Fm-3m PbS(100) on P-3m1 Ba5Ta4O15(0001)
functional: r²SCAN+rVV10
work of separation per unit area: 0.53 J m⁻²
minimum distance across the interface d_min: 2.53 Å
interfacial dipole: 1.42 eV

cubic YSe(100)/tetragonal Bi2O2Te(112)
functional: r²SCAN+rVV10
remark: this method failed a lab check: work of separation
work of separation per unit area: 1.35 J m⁻²

cubic Mg2Ge(111)/cubic Rb2PtCl6(111)
functional: r²SCAN+rVV10
work of separation per unit area: 0.622 J m⁻²
minimum distance across the interface d_min: 2.31 Å

B-ended VB2(0001)–CuAu(101) interface
functional: r²SCAN+rVV10
interface separation energy: 2.76 J m⁻²
work of adhesion Wad (at most 2γ_metal): 2.76 J m⁻²
Young contact angle θY: 16 degrees
interlayer distance at the interface: 2.00 Å

F-43m InP(100) on R-3m LiRhO2(10-14)
functional: r²SCAN+rVV10
work of separation per unit area: 1.56 J m⁻²
minimum distance across the interface d_min: 2.25 Å
interfacial dipole: 0.25 eV

BaF2(111)–Ag(111) interface
functional: r²SCAN+rVV10
remark: this method failed a lab check: a work of adhesion's change between two substrates
interface separation energy: 0.43 J m⁻²
work of adhesion Wad (at most 2γ_metal): 0.43 J m⁻²
Young contact angle θY: 131 degrees

trigonal La2O3(01-11)/antiperovskite K3OI(100)
functional: r²SCAN+rVV10
work of separation per unit area: 0.85 J m⁻²
minimum distance across the interface d_min: 2.37 Å
interfacial dipole: 1.94 eV

trigonal MgI2(0001)/rhombohedral RbHoSe2(0001)
functional: r²SCAN+rVV10
work of separation per unit area: 0.158 J m⁻²
minimum distance across the interface d_min: 3.87 Å
interfacial dipole: 0.811 eV

C2/m Sc2Si2O7(010) on R-3m RbLuO2(0001)
functional: r²SCAN+rVV10
work of separation per unit area: 0.83 J m⁻²
minimum distance across the interface d_min: 2.18 Å
interfacial dipole: 4.21 eV

cubic RhSi(110)/X1-La2SiO5(010)
functional: r²SCAN+rVV10
remark: this method failed a lab check: work of separation
work of separation per unit area: 1.09 J m⁻²

cubic CsPbF3(110)/hexagonal CdS(11-20)
functional: r²SCAN+rVV10
work of separation per unit area: 0.469 J m⁻²
minimum distance across the interface d_min: 2.24 Å
interfacial dipole: -1.49 eV

R-3m PdCoO2(0001) on P6/mmm LaGa2(0001)
functional: r²SCAN+rVV10
work of separation per unit area: 5.41 J m⁻²
minimum distance across the interface d_min: 2.21 Å
contact potential Vc: 4.44 eV

orthorhombic LaInO3(110)/hexagonal AgCoO2(0001)
functional: r²SCAN+rVV10
work of separation per unit area: 1.71 J m⁻²
minimum distance across the interface d_min: 2.11 Å
interfacial dipole: -1.18 eV

P4mm BaTiO3(100) on P42/nmc ZrO2(001)
functional: r²SCAN+rVV10
work of separation per unit area: 1.51 J m⁻²
minimum distance across the interface d_min: 1.92 Å

I41/a BaMoO4(101) on I41/amd TiO2(101)
functional: r²SCAN+rVV10
work of separation per unit area: 0.918 J m⁻²
minimum distance across the interface d_min: 2.22 Å
interfacial dipole: -2.58 eV

diamond-structured C(111)–Pt(001) interface
functional: r²SCAN+rVV10
remark: this method failed its lab check
interface separation energy: 2.33 J m⁻²
work of adhesion Wad (at most 2γ_metal): 2.33 J m⁻²
Young contact angle θY: 94 degrees
experiment: Pt on C (graphite): work of adhesion 1.83 J/m² (2073 K, liquid metal, contact angle)

rhombohedral CdCN2(11-20)/cubic CdTe(110)
functional: r²SCAN+rVV10
work of separation per unit area: 0.483 J m⁻²
minimum distance across the interface d_min: 2.23 Å
interfacial dipole: -0.494 eV

trigonal Ta2C(10-10)/monoclinic Ta2Te3(20-1)
functional: r²SCAN+rVV10
work of separation per unit area: 1.73 J m⁻²
minimum distance across the interface d_min: 2.72 Å
contact potential Vc: -1.02 eV

tetragonal TiAl3(112)/cubic CaF2(110)
functional: r²SCAN+rVV10
remark: this method failed a lab check: work of separation
work of separation per unit area: 0.628 J m⁻²

rock-salt CdO(100)/trigonal ZrSe2(0001)
functional: r²SCAN+rVV10
work of separation per unit area: 0.505 J m⁻²
minimum distance across the interface d_min: 2.96 Å
interfacial dipole: -0.475 eV

Fd-3m PrMg2(110) on I-42d CuAlTe2(110)
functional: r²SCAN+rVV10
remark: this method failed a lab check: work of separation
work of separation per unit area: 1.71 J m⁻²

orthorhombic Si2N2O(110)/cubic HfO2(110)
functional: r²SCAN+rVV10
work of separation per unit area: 2.40 J m⁻²
minimum distance across the interface d_min: 1.65 Å
interfacial dipole: 2.48 eV

monoclinic As2Te3(100)/antiperovskite Sr3BiN(110)
functional: r²SCAN+rVV10
work of separation per unit area: 0.59 J m⁻²
minimum distance across the interface d_min: 3.15 Å

fcc Ni(111)/fluorite-type NiSi2(111)
functional: r²SCAN+rVV10
work of separation per unit area: 3.62 J m⁻²
minimum distance across the interface d_min: 2.09 Å
contact potential Vc: 0.254 eV

WO2(100)–Cu3Au(111) interface
functional: r²SCAN+rVV10
interface separation energy: 1.38 J m⁻²
work of adhesion Wad (at most 2γ_metal): 1.38 J m⁻²
Young contact angle θY: 99 degrees
interlayer distance at the interface: 1.95 Å

hexagonal Sr(0001)/cubic TaN(100)
functional: r²SCAN+rVV10
work of separation per unit area: 1.23 J m⁻²
minimum distance across the interface d_min: 2.62 Å
contact potential Vc: -0.336 eV

AgMg(110) on WSi2(001) (molybdenum disilicide structure)
functional: r²SCAN+rVV10
interface separation energy: 2.27 J m⁻²
work of adhesion Wad (at most 2γ_metal): 2.18 J m⁻²
Young contact angle θY: 0 degrees
interlayer distance at the interface: 2.15 Å

cubic Laves phase ZrW2(111)/trigonal Ge2Sb2Te5(0001)
functional: r²SCAN+rVV10
remark: this method failed a lab check: work of separation
work of separation per unit area: 2.83 J m⁻²

hexagonal Na3Sb(0001)/rhombohedral Al2O3(0001), lattice match 3
functional: r²SCAN+rVV10
work of separation per unit area: 1.38 J m⁻²
minimum distance across the interface d_min: 2.19 Å
interfacial dipole: -0.771 eV

tetragonal TiAlN2(001) [rock salt (100)]/monoclinic MoO2(010)
functional: r²SCAN+rVV10
work of separation per unit area: 2.59 J m⁻²
minimum distance across the interface d_min: 1.84 Å
contact potential Vc: -4.53 eV

cubic NbN(100)/cubic MnS(100)
functional: r²SCAN+rVV10
remark: this method failed a lab check: work of separation
work of separation per unit area: 1.25 J m⁻²

fcc Pd(100)/hexagonal AuSn(10-11), lattice match 4
functional: r²SCAN+rVV10
work of separation per unit area: 3.30 J m⁻²
minimum distance across the interface d_min: 2.52 Å
contact potential Vc: 0.754 eV